La₂Co₃RhAs₄ (lanthanum cobalt rhodium arsenide) in P-4m2, no. 115; r²SCAN; electrons per atom (filled shells, La 5d) 2.3; electrons per atom (filled shells, La 4f) 0.2; band centre from the Fermi level (filled shells, La 4f) -1.87 eV; electrons per atom (filled shells, Co 3d) 7.9; band centre from the Fermi level (filled shells, Co 3d) -1.72 eV; electrons per atom (filled shells, Rh 4d) 8.4
Sr-Cu-Ga compound Sr₂Cu₃Ga₅ in Ibam, no. 72; r²SCAN; electrons per atom (filled shells, Cu 3d) 9.7; band centre from the Fermi level (filled shells, Cu 3d) -3.20 eV; electrons per atom (filled shells, Ga 4s) 1.3; band centre from the Fermi level (filled shells, Ga 4s) -6.17 eV; electrons per atom (filled shells, Ga 4p) 2.5; band centre from the Fermi level (filled shells, Ga 4p) -2.64 eV